* rhombohedral Rb2SnSe2O8 (R-3m): DFT (r2SCAN) ΘD (elastic) 283.2 K
* orthorhombic TiIrSi (titanium iridium silicide) (Pnma): DFT (r2SCAN) ΘD (elastic) 451.1 K
* HfZrTiRuN4 (P2/m), 1 + 1 superlattice: PET-MAD-S 1.6 (machine-learned potential) ΘD (elastic) 554.8 K
* orthorhombic NbVFe intermetallic (Pmmn), periodic 2/2 multilayer: DFT (LDA) ΘD (elastic) 429.3 K
* Ga5ScN6 (Pmm2), on the lattice of Ga5AlN6: DFT-PBEsol ΘD (elastic) 547.7 K
* orthorhombic SrPdIrAl5 intermetallic (Imm2): DFT-PBEsol ΘD (elastic) 334.9 K
* orthorhombic BaSn3S4 (barium tin sulfide) (Cmmm), lattice parameters set to BaPb3S4 values: DFT (r2SCAN) ΘD (elastic) 254.1 K
* cubic CsGaCl3 (cesium gallium chloride) (Fm-3m): SevenNet-0 (machine-learned potential) ΘD (elastic) 191.8 K
* Li2HgGeS2Se2 (Fmm2), on the lattice of Li2HgSiS2Se2: hybrid DFT (HSE06) ΘD (elastic) 230.6 K
* TiSnS2Se2 (Imm2): DFT-PBEsol ΘD (elastic) 238.5 K
* orthorhombic Ta3Co4Rh intermetallic (Cmmm): SevenNet-0 (machine-learned potential) ΘD (elastic) 211.3 K
* monoclinic Cs2K3NaH4Cl2 (C2): DFT-PBEsol ΘD (elastic) 146.2 K